InYLiCa [F$\bar{4}$3m, #216] was studied in HSE06 hybrid DFT, where its volume of the unit cell (Z = 4) equals 434.4 Å³ and its volume per atom equals 27.15 Å³.

CH$_3$PCl$_3$ [P1, #1] was studied in r2SCAN meta-GGA, where its volume of the unit cell (Z = 2) equals 321.0 Å³.

Within TM, ZnAu$_2$Sc [Fm$\bar{3}$m, #225] is found to have a volume of the unit cell (16 atoms) of 272.7 Å³.

Co$_2$MgY$_2$ [C2/c, #15] was studied in r2SCAN meta-GGA, where its volume of the unit cell (20 atoms) equals 412.6 Å³ and its volume per atom equals 20.63 Å³.

Within SCAN, HgRbTlTe [F$\bar{4}$3m, #216] is found to have a volume of the unit cell (Z = 4) of 568.6 Å³.

GaTaZr [Imma, #74] was studied in rMS-RPBEl, where its volume of the unit cell equals 224.7 Å³ and its number of formula units Z equals 4.

InSe [Pnnm, #58] was studied in r2SCAN+rVV10, where its volume of the unit cell equals 212.3 Å³ and its number of formula units Z equals 4.

Within MACE-MPA-0+D3(BJ) (machine-learned potential), Zr$_3$HfSe$_8$ [C2/c, #15] is found to have a volume of the unit cell of 1108 Å³, a number of formula units Z of 4 and a volume per atom of 23.09 Å³.

Lu$_2$S [P4/nmm, #129] was studied in DFT-LDA, where its volume of the unit cell (6 atoms) equals 130.8 Å³.

Within HSE06 hybrid DFT, Sn$_4$AsI$_2$Br$_3$ [C2/m, #12] is found to have a volume of the unit cell (20 atoms) of 714.1 Å³ and a volume per atom of 35.71 Å³.

Hg$_4$AgBa$_2$Sb$_3$ [P$\bar{4}$m2, #115] was studied in r2SCAN meta-GGA, where its volume of the unit cell equals 301.6 Å³, its number of atoms in the cell equals 10 and its volume per atom equals 30.16 Å³.

Zr$_3$Hf$_4$SbO$_{16}$ [P1, #1] was studied in r2SCAN meta-GGA, where its volume of the unit cell (Z = 2) equals 559.2 Å³.

Within rev-vdW-DF2, Ge$_8$SSe$_5$Te$_2$ [Pm, #6] is found to have a volume of the unit cell of 389.5 Å³, a number of atoms in the cell of 16 and a volume per atom of 24.34 Å³.

Within DFT-LDA, CaCu5-type LaCu5 [P6/mmm] is found to have a volume of the unit cell (Z = 1) of 88.16 Å³.

Au$_4$ScCa$_3$ [P4/mmm, #123] was studied in r2SCAN meta-GGA, where its volume of the unit cell equals 179.2 Å³ and its number of formula units Z equals 1.

Within PET-OMat-S (machine-learned potential), Al$_9$CdCoMo [P$\bar{6}$m2, #187] is found to have a volume of the unit cell (Z = 1) of 201.0 Å³.

Na [R$\bar{3}$m, #166] was studied in DFT (PBEsol), where its volume of the unit cell (hexagonal axes) equals 108.8 Å³, its number of atoms in the cell equals 3 and its volume per atom equals 36.26 Å³.

L21 AlTaNi$_2$ was studied in optB88-vdW, where its volume of the unit cell (Z = 4) equals 213.6 Å³.

Within r2SCAN+D3(BJ), Y$_2$CaO$_4$ [Cmcm, #63] is found to have a volume of the unit cell (Z = 4) of 390.6 Å³.

RhZr$_4$Ge [I422, #97] was studied in r2SCAN meta-GGA, where its volume of the unit cell equals 237.8 Å³ and its number of formula units Z equals 2.

TiAlN [P3m1, #156] was studied in r2SCAN meta-GGA, where its volume of the unit cell (Z = 4) equals 147.4 Å³.

Within DFT (PBE), BSbO$_4$ [P3$_1$21, #152] is found to have a volume of the unit cell (Z = 3) of 218.4 Å³.

Within DFT-LDA, RhIrHf$_2$As$_2$ [P$\bar{4}$m2, #115] is found to have a volume of the unit cell of 107.9 Å³ and a number of formula units Z of 1.

Within r2SCAN+rVV10, CaCl$_2$O$_8$ [I$\bar{4}$m2, #119] is found to have a volume of the unit cell (Z = 2) of 291.7 Å³.

LaIBr [P63mc] was studied in r2SCAN+rVV10, where its volume of the unit cell equals 222.3 Å³ and its number of formula units Z equals 2.

CsAs$_4$O$_6$Cl [P6/mmm, #191] was studied in r2SCAN+rVV10, where its volume of the unit cell equals 225.4 Å³ and its number of atoms in the cell equals 12.

Within optB88-vdW, Pd$_2$YGe$_2$ [I4/mmm, #139] is found to have a volume of the unit cell of 188.6 Å³ and a number of formula units Z of 2.

Within PET-OMat-S (machine-learned potential), Sc$_5$Sb$_4$Se [I4/m, #87] is found to have a volume of the unit cell of 491.5 Å³ and a number of atoms in the cell of 20.

Sb4SiSe7S [R3m] was studied in MS2, where its volume of the unit cell (hexagonal axes) equals 1104 Å³ and its number of formula units Z equals 3.

Within revTPSS, Ga$_3$Rh [P4$_2$/mnm, #136] is found to have a volume of the unit cell of 272.6 Å³, a number of atoms in the cell of 16 and a volume per atom of 17.04 Å³.

orthorhombic PdGe was studied in DFT (PBEsol), where its volume of the unit cell equals 126.5 Å³ and its number of atoms in the cell equals 8.

Within r2SCAN+rVV10, Ga$_2$Se$_3$ [R3m, #160] is found to have a volume of the unit cell (hexagonal axes, 15 atoms) of 350.6 Å³.